Mg3Pd2Au (P4/mmm) was studied in DFT-r2SCAN, where its rigidity modulus equals 27.4 GPa, its Young's modulus E equals 75.3 GPa, its Poisson's ratio σ equals 0.37, its calculated density equals 8.19 g/cc, its incompressibility K equals 100 GPa and its AU equals 7.2.
cubic double perovskite Sr2AlSbO6 was studied in DFT-r2SCAN, where its rigidity modulus equals 118 GPa and its Young's modulus E equals 290 GPa.